DFT results

scandium oxysulfide (Sc2O2S) (Immm) by DFT-PBEsol => bulk modulus 122 GPa
HfTi3As4 (P3m1) by DFT-r2SCAN => bulk modulus 128 GPa
non-crystalline 78.4ZnO-13.6In2O3-8WO3 (mol%) by r²SCAN+rVV10 (remark: a learned potential made the glass) => density 6.15 g/cm³
KBeUS4 (P2_1/m) by DFT-r2SCAN => energy of formation -1.45 eV per atom
MgInNpCl6 (P-31c) by r²SCAN+U => site moments (Np) 3.71 μB
NaAmPO4 (P3m1) by DFT-HSE06 => computed band gap 1.68 eV
Ti4GaC3 (P63/mmc) by DFT-r2SCAN => resistivity at 300 K (a) 14 μΩ cm, resistivity at 300 K (c) 76 μΩ cm
CaAu2F8 (I422) by DFT-HSE06 => electronic permittivity 2.44, refractive index 1.56, birefringence 0.052, reflectance below the gap 0.048, electronic polarisability 12.8 Å³ per formula unit
Zr3Co2Ru (P4/mmm) by DFT-r2SCAN => log moment slope with log volume 1.64, hydrostatic bulk modulus 151 GPa
BaZnAsF (P4/nmm), As_{F}, growth conditions most conducive to defect formation by r²SCAN with HSE06 band edges => formation energy with Fermi level at valence band top (charge +2) 3.00 eV, formation energy with Fermi level at valence band top (charge +1) 2.99 eV, formation energy with Fermi level at valence band top (charge 0) 3.20 eV, formation energy with Fermi level at valence band top (charge -1) 5.00 eV
Ir5Rh4 (100) (I4/mmm), 4.0 Å thick by HISS => computed band gap 0.00 eV
BaCu2SnSe4 (Ama2), electrons by HSE06 with spin–orbit coupling => highest power factor over relaxation time (with a coefficient of at least 100 microvolt per K, 300 K) 6.0 ×10¹⁰ W/(m K² s)
RbGd(SeO4)2 (C2/m) by DFT-r2SCAN => mean Bader charge (Rb) 0.92 e, mean Bader charge (Gd) 2.31 e, mean Bader charge (Se) 3.01 e, mean Bader charge (O) -1.16 e
Sr2IrAgN (P4/mmm) by DFT-r2SCAN => colour CIELAB (L*) 76, colour CIELAB (a*) 1, colour CIELAB (b*) 5, colour CIELAB (C*) 5
La5AgIn4 (P4/mmm) by DFT-r2SCAN => electrons per atom (filled shells, In 5s) 1.2, band centre from the Fermi level (filled shells, In 5s) -5.29 eV, electrons per atom (filled shells, In 5p) 2.0, band centre from the Fermi level (filled shells, In 5p) -1.41 eV
orthorhombic silicon diarsenide, p-type carriers by HSE06 with spin–orbit coupling => highest power factor over relaxation time (300 K) 6.1 ×10¹⁰ W/(m K² s), highest power factor over relaxation time (600 K) 15 ×10¹⁰ W/(m K² s), highest power factor over relaxation time (900 K) 23 ×10¹⁰ W/(m K² s)
Au7ZnIn2Sb2 (I4/mmm), 121Sb Mössbauer resonance by DFT-r2SCAN => isomer shift against InSb (Sb) -2.45 mm/s, quadrupole coupling (Sb) 0.98 mm/s
cubic BeSe(110)/InSe(0001) (P6_3/mmc) interface by r²SCAN+rVV10 with HSE06 band edges => valence offset (film less substrate) -0.571 eV, conduction offset (film less substrate) 1.64 eV
tristrontium magnesium disilicate (Sr3MgSi2O8) (C2/c) by DFT-r2SCAN => mean phonon frequency (Sr) 135 cm-1, mean phonon frequency (Mg) 327 cm-1, mean phonon frequency (Si) 597 cm-1, mean phonon frequency (O) 451 cm-1
AgAu8Zn6 (R-3) by DFT-r2SCAN => mean interband ε2 from 800 to 2500 nm 60
SrGe2O5 (C2/c), electron transport by r²SCAN with spin–orbit coupling => Seebeck coefficient at 300 K (doping 1e+18 per cm³) -359 μV/K, Seebeck coefficient at 300 K (doping 1e+19 per cm³) -173 μV/K, Seebeck coefficient at 300 K (doping 1e+20 per cm³) -50 μV/K
MnRuRhGa (R3m), at 12 gigapascals by DFT (LDA) => computed band gap 0.00 eV
BaCuZnGa2 (I-4m2) by DFT-PBEsol => lowest optical phonon at the zone centre (negative if imaginary) 39.02 cm⁻¹
YZr2Rh2 (I4/mmm) by DFT-r2SCAN => field gradient Vzz (Rh) -7.45 ×10²¹ V/m², field gradient's asymmetry (Rh) 0.00
GdLuHg2 (P4/mmm) by DFT-r2SCAN => mean Bader charge (Gd) 1.36 e, mean Bader charge (Lu) 1.61 e, mean Bader charge (Hg) -1.48 e
tetragonal PdSe(001)/cubic GaAs(100) interface, lattice match 2 by r²SCAN+rVV10 with HSE06 band edges => valence offset (film less substrate) -0.566 eV, conduction offset (film less substrate) -0.963 eV
cubic perovskite lanthanum chromium oxide by DFT-HSE06 => sizes of the largest moments within atomic spheres (Cr) 2.35 μB [experiment: LaCrO3 (Pnma): ordered moment = 2.45 μB (for Cr, 4.2 K)]
K3BiOs2O9 (P-3m1) by DFT-r2SCAN => field gradient's asymmetry (Bi) 0.00
La3Ga (Pm-3m) by DFT-r2SCAN => interband ε2 (3 eV) 9.0, interband ε2 (5 eV) 6.3
ScRuP (P-62m) by DFT-r2SCAN => highest mode slope 3.3 cm-1/GPa, highest mode Gruneisen parameter 1.64, least Gruneisen parameter of modes from 50 cm-1 1.34, bulk modulus 186 GPa
YMg2Au4Al (R-3m) by DFT-r2SCAN => states at Fermi level with spin-orbit coupling 0.34 per eV per atom
TiNb2B6 (P6/mmm) by DFT-r2SCAN => quadrupole coupling size (Nb) 37.1 MHz, highest NQR line (Nb) 6.18 MHz, field gradient Vzz (B) -0.14 ×10²¹ V/m², field gradient's asymmetry (B) 0.79, quadrupole coupling size (B) 0.136 MHz, highest NQR line (B) 0.075 MHz